First-principles data

With r2SCAN+rVV10, we obtain for C18H24F12N8NiP2 (P-1, no. 2) a Ni 3d electron count per atom (filled states) of 8.7, a centroid of the occupied Ni 3d PDOS (E_VBM = 0) of -1.03 eV, a C 2p electron count per atom (filled states) of 2.8, a centroid of the occupied C 2p PDOS (E_VBM = 0) of -5.77 eV, a P 3p electron count per atom (filled states) of 0.8 and a centroid of the occupied P 3p PDOS (E_VBM = 0) of -8.72 eV.

With r²SCAN, we obtain for As5GeSc8 (I-4, no. 82) an As 4s electron count per atom (filled states) of 1.6, an occupied As 4s band center relative to the Fermi level of -11.61 eV, an As 4p electron count per atom (filled states) of 4.1 and an occupied As 4p band center relative to the Fermi level of -3.61 eV.

Calculations on D8m pentatungsten trisilicide with r²SCAN yield a W 5d electron count per atom (filled states) of 5.2, an occupied W 5d band center relative to the Fermi level of -3.52 eV, a Si 3p electron count per atom (filled states) of 2.8 and an occupied Si 3p band center relative to the Fermi level of -5.19 eV.

Calculations on AgLaY2 (P4mm, no. 99) with r²SCAN yield a La 5d electron count per atom (filled states) of 2.4, an occupied La 5d band center relative to the Fermi level of -1.18 eV, a La 4f electron count per atom (filled states) of 0.1, an occupied La 4f band center relative to the Fermi level of -0.86 eV, an Y 4d electron count per atom (filled states) of 2.0 and an occupied Y 4d band center relative to the Fermi level of -1.04 eV.